First-principles data

| crystal | space group | case | functional | remark | energy with respect to the ferromagnetically initialized state [meV per Ni atom] |
|---|---|---|---|---|---|
| HfTaNb2Ni4Si8 | I4mm | spins alternating (110) planes | r2SCAN meta-GGA | doubtful: it includes the strain energy of another functional's geometry | 31.49 |
| NiNbGe2 | P4/nmm | no spin | r2SCAN meta-GGA | doubtful: it includes the strain energy of another functional's geometry | 34.95 |
| PbNiK2O4 | P2/m, #10 | AFM stacking of FM (010) layers | HSE06 hybrid DFT | doubtful: it includes the strain energy of another functional's geometry | 1.59 |